DFT results

Within MACE-MPA-0 (machine-learned potential), MgZr2Rh in P4mm, no. 99 (pressurized to 3 GPa) is found to have a mean atomic volume of 19.0 Å3/atom. Within r²SCAN, ordered Ag2Sn0.5Si0.5STe2 in Cm, no. 8 (+3.6% axial strain in the [010] direction) is found to have a mean atomic volume of 28.7 Å3/atom.